Mg6Ni16As7 (space group Fm-3m) by r2SCAN meta-GGA => volume of the unit cell (116 atoms) 1494 Å³, volume per atom 12.88 Å³
Pt-Co-Cu compound PtCoCu2 (space group I-4m2) by MACE-MPA-0 (machine-learned potential) => volume of the unit cell 101.9 Å³, number of formula units Z 2, volume per atom 12.74 Å³
Cs2LiBiBr6 (cesium lithium bismuth bromide) (space group P4/mmm) by SevenNet-0 (machine-learned potential) => volume of the unit cell (Z = 1) 384.4 Å³
LuNi (space group Pnma) by DFT (PBEsol) => volume of the unit cell 144.1 Å³, number of formula units Z 4
CdI2-type hafnium disulphide by r2SCAN+rVV10 => volume of the unit cell 66.78 Å³, number of atoms in the cell 3
Y2Si3Al3 (space group Pmmm) by r2SCAN+SOC => volume of the unit cell 147.3 Å³, number of formula units Z 1, volume per atom 18.41 Å³
Zn2SnSiSb3P (space group P1) by HSE06 hybrid DFT => volume of the unit cell 217.2 Å³, number of formula units Z 1
Ca2GaTaO6 (calcium gallium tantalum oxide) (space group P21/m) by r2SCAN meta-GGA => volume of the unit cell (20 atoms) 231.0 Å³
BaLaTi2N5 (barium lanthanum titanium nitride) (space group P4/mmm) by BEEF-vdW => volume of the unit cell (Z = 1) 131.1 Å³
ScRhAl5 (space group P4/mmm) by r2SCAN meta-GGA => volume of the unit cell (7 atoms) 118.1 Å³
Cd2MgBeS2Se2 (space group Pm) by r2SCAN meta-GGA => volume of the unit cell 186.4 Å³, number of formula units Z 1
In2SnSTe2 (space group P3m1) by DFT (PBEsol) => volume of the unit cell 163.9 Å³, number of atoms in the cell 6